monoclinic YMn2B2 in C2/c, No. 15 by DFT-r2SCAN => energy above the convex hull 102 meV per atom, E_coh per atom 4.92 eV per atom, DOS at E_F 0.24 per eV per atom, band-structure Sommerfeld coefficient γ_band 2.80 mJ/(mol K²), ρ_calc 5.52 g/cc
NiPt in C2/m by PBEsol+DMFT => Sommerfeld coefficient γ 16.676 mJ/(mol K²) [experiment: Pt0.5Ni0.5 (alloy, disordered fcc, Fm-3m): Sommerfeld coefficient 12.81 mJ/(mol K²) (polycrystal, disordered, low-temperature specific heat)]